We ran r2SCAN+rVV10 on K2TlAsS3 (P213) and found that its total spin moment is 0.00 μB/formula unit. We ran r2SCAN meta-GGA on Ga7TcSi8O28 (P1) (remark: the magnetic order is undecided) and found that its total spin moment is 2.00 μB/formula unit. We ran DFT-LDA on CrTiCN (P4/mmm) (remark: not the ground state) and found that its total spin moment is 1.55 μB/formula unit. We ran HSE03 on FeGeO3 (iron metagermanate) (C2/c) (remark: other calculations of this phase find no net moment) and found that its total spin moment is 4.0 μB/formula unit. When Sc3Zr4Tc16Zn (P3m1) is calculated with DFT (PBEsol), the total spin moment is 0.00 μB/formula unit. When Ag2ReBr6 (R-3) is calculated with r2SCAN+rVV10, the total spin moment is 0.00 μB/formula unit. We ran r2SCAN meta-GGA on Mn3Co4Ga (Im-3m) and found that its total spin moment is 12.11 μB/formula unit. When BaMo2O7 (barium dimolybdate) (P4/mmm) is calculated with r2SCAN meta-GGA, the total spin moment is 0.00 μB/formula unit. We ran r2SCAN meta-GGA on Ra2MgReO6 (Fm-3m) and found that its total spin moment is 1.0 μB/formula unit. We ran r2SCAN+rVV10 on Pd3BiH (Pm-3m) and found that its total spin moment is 0.00 μB/formula unit. When Nb2Rh2BiSb (P-4m2) is calculated with DFT (PBEsol) (remark: another spin order may be lower), the total spin moment is 1.58 μB/formula unit. When BaIrO3 (barium iridate) (Pm-3m) is calculated with BEEF-vdW, the total spin moment is 0.00 μB/formula unit. When Cr5Te3S5 (Cm) is calculated with HSE06 hybrid DFT (remark: another spin order may be lower), the total spin moment is 14.29 μB/formula unit. When SrNi4Sb2 (I4/mcm) is calculated with r2SCAN meta-GGA, the total spin moment is 0.00 μB/formula unit. We ran r2SCAN+D4 on Rb2CuCl4 (rubidium tetrachlorocuprate) (Cmce) and found that its total spin moment is 1.00 μB/formula unit. We ran HLE17 on Hf3V2CN4 (P3m1) (remark: another spin order may be lower) and found that its total spin moment is 3.02 μB/formula unit. When Rb2NiI4 (P4/mmm) is calculated with r2SCAN+rVV10, the total spin moment is 0.00 μB/formula unit. When TiGe2O6 (C2) is calculated with DFT (PBE), the total spin moment is 0.00 μB/formula unit. When NbMn2 Laves phase is calculated with r2SCAN meta-GGA (remark: in its own antiferromagnetic order), the total spin moment is 0.00 μB/formula unit. We ran r2SCAN+rVV10 on Sr3Ge2O7 (P21/c) and found that its total spin moment is 0.00 μB/formula unit. When Li7Zr4N7 (P3m1) is calculated with r2SCAN meta-GGA, the total spin moment is 0.00 μB/formula unit. We ran r2SCAN meta-GGA on NiZn2 (Pnma) and found that its total spin moment is 0.00 μB/formula unit. When Cr3NbO8 (P21/c) is calculated with r2SCAN+U, the total spin moment is 7.00 μB/formula unit. When K16Na16ZrO3(TeO3)15 (P3) is calculated with r2SCAN meta-GGA, the total spin moment is 0.00 μB/formula unit. When Hf2Al5Si (P-4m2) is calculated with r2SCAN meta-GGA, the total spin moment is 0.00 μB/formula unit. We ran r2SCAN meta-GGA on Na2(N3)(OCN) (R3m) and found that its total spin moment is 0.00 μB/formula unit. We ran DFT (PBEsol) on Ta3WNi2N (Fd-3m) and found that its total spin moment is 0.00 μB/formula unit. When Y3TiCo8 (R3m) is calculated with DFT (PBEsol) (remark: another spin order may be lower), the total spin moment is 5.67 μB/formula unit. When Sr3Hf2O7 (Cmc21) is calculated with r2SCAN meta-GGA, the total spin moment is 0.00 μB/formula unit. When Mg3In2Cl8 (P63mc) is calculated with r2SCAN+rVV10, the total spin moment is 0.00 μB/formula unit. We ran r2SCAN+rVV10 on Sb2TeS2 (Pnma) and found that its total spin moment is 0.00 μB/formula unit. When zinc-blende MnSe (F-43m) is calculated with r2SCAN meta-GGA, the total spin moment is 0.00 μB/formula unit.